{"compound": "monoclinic Cs₂Na₂CeSe₄", "space_group": "C2/m, monoclinic", "method": "r²SCAN+rVV10", "theoretical band gap [eV]": 0.98}
{"compound": "triclinic C₉H₆N₃O₇Tb", "space_group": "P-1, triclinic", "method": "DFT-HSE06", "remark": "4f levels left out", "theoretical band gap [eV]": 3.25}
{"compound": "YPd2Sb", "space_group": "Fm-3m", "method": "PBEsol+SOC", "theoretical band gap [eV]": 0.00}
{"compound": "trigonal Al₃NP₂", "space_group": "P3m1, trigonal", "system": "at 10 GPa", "method": "DFT (LDA)", "remark": "doubtful: the gap is so narrow that the bands may be crossed or inverted", "theoretical band gap [eV]": 0.12}
{"compound": "orthorhombic Zn₃S₂Te", "space_group": "Imm2, orthorhombic", "system": "(100)-oriented surface, 9.9 Å thick layer", "method": "DFT-PBEsol", "theoretical band gap [eV]": 2.13}
{"compound": "NiP2O7", "space_group": "P21", "method": "r²SCAN+U", "theoretical band gap [eV]": 0.95}
{"compound": "triclinic Mn₁₂O₁₇F₇", "space_group": "P1, triclinic", "method": "DFT-HSE06", "theoretical band gap [eV]": 0.72}
{"compound": "triclinic Fe₈Co₂Ge", "space_group": "P-1, triclinic", "method": "DFT-r2SCAN", "theoretical band gap [eV]": 0.00}
{"compound": "monoclinic LiV₂O₂F₃", "space_group": "Cc, monoclinic", "method": "DFT-HSE06", "theoretical band gap [eV]": 2.63}
{"compound": "orthorhombic LuNiGe₃", "space_group": "Cmmm, orthorhombic", "method": "DFT-r2SCAN", "theoretical band gap [eV]": 0.00}
{"compound": "orthorhombic K₂PdTe₂", "space_group": "Immm, orthorhombic", "method": "DD-r²SCANH with spin-orbit coupling", "theoretical band gap [eV]": 1.07}
{"compound": "monoclinic C₄H₄O₂", "space_group": "P2₁, monoclinic", "method": "GLLB-SC", "theoretical band gap [eV]": 5.87}
{"compound": "monoclinic C₆H₄N₂O", "space_group": "P2₁/c, monoclinic", "system": "at 1 GPa", "method": "mTASK", "theoretical band gap [eV]": 3.25}
{"compound": "trigonal SrYOsO₆", "space_group": "P-31c, trigonal", "method": "DFT-HSE06", "theoretical band gap [eV]": 0.73}
{"compound": "rhombohedral La₂RuAlO₆", "space_group": "R-3, rhombohedral", "system": "(11-20)-oriented surface, 5.5 Å thick layer", "method": "r²SCAN+D3(BJ)-ATM", "theoretical band gap [eV]": 1.59}
{"compound": "Mo₀.₆₂₉W₀.₃₇₁Se₂", "space_group": "R3m, rhombohedral", "system": "random solid solution", "method": "DFT-HSE06", "theoretical band gap [eV]": 1.44}